At the DFT (r2SCAN) level, half-Heusler ErNiSb (space group F$\bar{4}$3m, No. 216) shows an average Bader volume of Er of 15.8 Å3, an average Bader volume of Ni of 16.4 Å3 and an average Bader volume of Sb of 29.4 Å3. According to DFT (r2SCAN), MoCr22C6 (space group Fm-3m) has an average Bader volume of Mo of 14.3 Å3, an average Bader volume of Cr of 10.6 Å3 and an average Bader volume of C of 10.0 Å3. According to DFT (r2SCAN), Zr3NiRhAuZn3 (space group P-6) has an average Bader volume of Zr of 14.3 Å3, an average Bader volume of Ni of 18.0 Å3, an average Bader volume of Rh of 22.2 Å3, an average Bader volume of Au of 22.6 Å3 and an average Bader volume of Zn of 15.1 Å3. According to DFT (r2SCAN), tetragonal LaCoGeSi$_2$ (space group I4mm, No. 107) has an average Bader volume of La of 20.1 Å3, an average Bader volume of Co of 14.8 Å3, an average Bader volume of Ge of 19.3 Å3 and an average Bader volume of Si of 16.3 Å3. At the DFT (r2SCAN) level, tetragonal Pd$_4$Cu$_3$As (space group I4/mmm, No. 139) shows an average Bader volume of Pd of 15.4 Å3, an average Bader volume of Cu of 11.1 Å3 and an average Bader volume of As of 14.4 Å3. According to DFT (r2SCAN), tetragonal TbIrSi$_3$ (space group I4mm, No. 107) has an average Bader volume of Tb of 16.3 Å3, an average Bader volume of Ir of 26.2 Å3 and an average Bader volume of Si of 14.3 Å3. At the r2SCAN+rVV10 level, Tl3Nd2DyTe6 (space group C2/m) shows an average Bader volume of Tl of 32.1 Å3, an average Bader volume of Nd of 21.5 Å3, an average Bader volume of Dy of 18.1 Å3 and an average Bader volume of Te of 44.2 Å3. According to DFT (r2SCAN), tetragonal LaBi$_2$O$_4$Cl (space group P4/mmm, No. 123) has an average Bader volume of La of 17.5 Å3, an average Bader volume of Bi of 20.5 Å3, an average Bader volume of O of 13.8 Å3 and an average Bader volume of Cl of 29.6 Å3. At the r2SCAN+U level, triclinic TiNb$_3$(PO$_4$)$_6$ (space group P1, No. 1) shows an average Bader volume of Ti of 8.0 Å3, an average Bader volume of Nb of 8.8 Å3, an average Bader volume of P of 2.8 Å3 and an average Bader volume of O of 16.5 Å3. According to r2SCAN+U, monoclinic CuNiP$_2$O$_7$ (space group C2, No. 5) has an average Bader volume of Cu of 10.0 Å3, an average Bader volume of Ni of 9.1 Å3, an average Bader volume of P of 2.7 Å3 and an average Bader volume of O of 13.2 Å3. According to r2SCAN+rVV10, LaY4Te5 (space group Immm) has an average Bader volume of La of 24.0 Å3, an average Bader volume of Y of 17.5 Å3 and an average Bader volume of Te of 41.0 Å3. At the DFT (r2SCAN) level, monoclinic CaIrGaSn (space group C2/m, No. 12) shows an average Bader volume of Ca of 13.9 Å3, an average Bader volume of Ir of 26.3 Å3, an average Bader volume of Ga of 18.9 Å3 and an average Bader volume of Sn of 24.3 Å3. At the r2SCAN+rVV10 level, orthorhombic AuGeTe (space group Pmn2$_1$, No. 31) shows an average Bader volume of Au of 24.7 Å3, an average Bader volume of Ge of 17.9 Å3 and an average Bader volume of Te of 34.1 Å3. According to r2SCAN+rVV10, tetragonal Ba$_5$PtSe$_4$ (space group I4/mmm, No. 139) has an average Bader volume of Ba of 28.1 Å3, an average Bader volume of Pt of 42.0 Å3 and an average Bader volume of Se of 42.6 Å3. At the DFT (r2SCAN) level, AuIn4 (space group Ccce) shows an average Bader volume of Au of 25.6 Å3 and an average Bader volume of In of 24.7 Å3. At the DFT (r2SCAN) level, tetragonal Pt$_{12}$AgGa$_3$ (space group P4/mmm, No. 123) shows an average Bader volume of Pt of 16.5 Å3, an average Bader volume of Ag of 13.4 Å3 and an average Bader volume of Ga of 10.2 Å3. According to r2SCAN+rVV10, triclinic C$_8$H$_{14}$N$_4$OS (space group P$\bar{1}$, No. 2) has an average Bader volume of C of 8.2 Å3, an average Bader volume of H of 6.0 Å3, an average Bader volume of O of 16.6 Å3, an average Bader volume of N of 13.4 Å3 and an average Bader volume of S of 23.8 Å3. According to r2SCAN+rVV10, rhombohedral Ag$_3$Pd$_3$Te$_8$ (space group R$\bar{3}$m, No. 166) has an average Bader volume of Ag of 23.2 Å3, an average Bader volume of Pd of 18.1 Å3 and an average Bader volume of Te of 31.8 Å3. According to DFT (r2SCAN), AcPd4Cd (space group F-43m) has an average Bader volume of Ac of 22.2 Å3, an average Bader volume of Pd of 18.6 Å3 and an average Bader volume of Cd of 20.0 Å3. According to DFT (r2SCAN), Li4CeO4 (space group Cmcm) has an average Bader volume of Li of 2.9 Å3, an average Bader volume of Ce of 17.4 Å3 and an average Bader volume of O of 16.9 Å3. According to r2SCAN+rVV10, SrAsS3 (space group P21/c) has an average Bader volume of Sr of 19.1 Å3, an average Bader volume of As of 15.0 Å3 and an average Bader volume of S of 30.2 Å3. According to DFT (r2SCAN), tetragonal Ni$_{12}$InSn$_3$ (space group P4/mmm, No. 123) has an average Bader volume of Ni of 11.9 Å3, an average Bader volume of In of 14.1 Å3 and an average Bader volume of Sn of 14.8 Å3. At the r2SCAN+U level, Fe3O2(O2)3 (space group R-3m) shows an average Bader volume of Fe of 8.0 Å3 and an average Bader volume of O of 11.7 Å3. According to DFT (r2SCAN), monoclinic CaAu$_6$In$_5$ (space group C2/m, No. 12) has an average Bader volume of Ca of 14.4 Å3, an average Bader volume of Au of 26.5 Å3 and an average Bader volume of In of 19.1 Å3. According to DFT (r2SCAN), Tm5Si3C (space group P63/mcm) has an average Bader volume of Tm of 15.9 Å3, an average Bader volume of Si of 30.5 Å3 and an average Bader volume of C of 16.4 Å3. At the r2SCAN+U level, rhombohedral GdMn$_3$V$_4$O$_{12}$ (space group R$\bar{3}$, No. 148) shows an average Bader volume of Gd of 13.7 Å3, an average Bader volume of Mn of 9.3 Å3, an average Bader volume of V of 7.4 Å3 and an average Bader volume of O of 11.3 Å3. At the r2SCAN+rVV10 level, orthorhombic Cs$_2$CeHgCl$_6$ (space group Pmmn, No. 59) shows an average Bader volume of Cs of 39.4 Å3, an average Bader volume of Ce of 17.4 Å3, an average Bader volume of Hg of 41.1 Å3 and an average Bader volume of Cl of 33.6 Å3. According to DFT (r2SCAN), Sr8Au2P (space group P-1) has an average Bader volume of Sr of 38.1 Å3, an average Bader volume of Au of 56.5 Å3 and an average Bader volume of P of 47.6 Å3. According to DFT (r2SCAN), orthorhombic La$_2$Ru (space group Pnma, No. 62) has an average Bader volume of La of 31.3 Å3 and an average Bader volume of Ru of 33.6 Å3. According to r2SCAN+rVV10, monoclinic K$_4$AuHI$_2$ (space group P2/m, No. 10) has an average Bader volume of K of 23.5 Å3, an average Bader volume of Au of 50.5 Å3, an average Bader volume of H of 30.0 Å3 and an average Bader volume of I of 59.1 Å3. According to DFT (r2SCAN), monoclinic SrCa$_3$Au (space group P2$_1$/m, No. 11) has an average Bader volume of Sr of 33.0 Å3, an average Bader volume of Ca of 31.8 Å3 and an average Bader volume of Au of 65.9 Å3. At the r2SCAN+rVV10 level, La6P2NS3 (space group C2/m) shows an average Bader volume of La of 22.2 Å3, an average Bader volume of P of 30.1 Å3, an average Bader volume of N of 19.2 Å3 and an average Bader volume of S of 28.9 Å3.